DFT results

Formula; Symmetry; Functional; Energy gap Eg from HSE06 with spin-orbit interaction [eV]
Pb4O7; Fd-3m; HSE06 with spin-orbit coupling; 0.00